DFT results

Task: estimate the HSE06 result for a vanadium dopant on a Ta site in ZrTi2TaN4 in P2/m, #10 (1 out of 4).
Answer: density of electronic states g(E) within roughly 0.4 eV on either side of the Fermi level 0.293 states/eV per atom, spin polarization near the Fermi level -6.26 % and largest local spin magnetic moment μ_spin 2.010 μ_B

Q: What does r2SCAN+rVV10 give for Zr3TaSe8 in P2/m, #10?
A: The density of electronic states g(E) within roughly 0.4 eV on either side of the Fermi level is 0.289 states/eV per atom.

Q: What does LDA give for AlAg in P-3m1, #164 ((2+2) SL)?
A: The density of electronic states g(E) within roughly 0.4 eV on either side of the Fermi level is 0.282 states/eV per atom, the Hill shear modulus is 26.97 GPa, the VRH Young's modulus is 74.67 GPa, the νH is 0.384, the longitudinal wave speed cL in a polycrystal is 4.517 km/s and the polycrystalline shear wave velocity is 1.958 km/s.

Q: What does GFN1-xTB (tight binding) give for ZnTi2O4 in Cmcm, #63 (remark: doubtful: the average over energy may be far from the value at the Fermi level itself, and can even change the other way)?
A: The density of electronic states g(E) within roughly 0.4 eV on either side of the Fermi level is 0.758 states/eV per atom.

Q: What does GGA-PBEsol give for Mn2FeSn in F-43m, #216 (remark: doubtful)?
A: The density of electronic states g(E) within roughly 0.4 eV on either side of the Fermi level is 0.728 states/eV per atom, the spin polarization near the Fermi level is 56.07 % and the largest local spin magnetic moment μ_spin is 2.835 μ_B.

Task: estimate the HSE06 result for WAlO4 in P21/c (remark: doubtful: a missing or small moment may come from starting with too little spin, or none).
Answer: density of electronic states g(E) within roughly 0.4 eV on either side of the Fermi level 0.291 states/eV per atom

Q: What does HSE06 give for Lu2Pt2Al in C2/m, #12?
A: The density of electronic states g(E) within roughly 0.4 eV on either side of the Fermi level is 0.487 states/eV per atom.

Q: What does optB88-vdW give for a neutral W monovacancy (V_W) in WInO4 in Cmmm, #65 (24-atom simulation cell)?
A: The density of electronic states g(E) within roughly 0.4 eV on either side of the Fermi level is 0.514 states/eV per atom.

Task: estimate the r2SCAN+SOC result for Nb3Ag2 in Fmmm, #69.
Answer: density of electronic states g(E) within roughly 0.4 eV on either side of the Fermi level 0.623 states/eV per atom

Q: What does LDA give for MnPd11 in Immm (no spin)?
A: The density of electronic states g(E) within roughly 0.4 eV on either side of the Fermi level is 1.722 states/eV per atom.

Task: estimate the rev-vdW-DF2 result for ZrClBr2 in Ama2, #40.
Answer: density of electronic states g(E) within roughly 0.4 eV on either side of the Fermi level 0.718 states/eV per atom

Q: What does HISS give for Hf4Co7Ge6 in Im-3m?
A: The density of electronic states g(E) within roughly 0.4 eV on either side of the Fermi level is 0.442 states/eV per atom.